Simulation summary

Within r²SCAN, ordered In₀.₂₅Ga₀.₇₅N in Cm, No. 8 is found to have a mean coefficient of linear thermal expansion at 1300 K of 6.1 ×10⁻⁶ K⁻¹. Within mBJ, Na₂SnMg₂Te₄ in C2/m, No. 12 is found to have a calculated band gap of 1.2 eV. Within r2SCAN and r2SCAN+rVV10, BaCdS2 in Pnma is found to have a highest polar LO phonon frequency of 319 cm-1. Y4AgAl3 in P4/mmm was studied in PBEsol, where its lowest zone-center optical phonon frequency (negative if imaginary) equals 65.73 cm-1.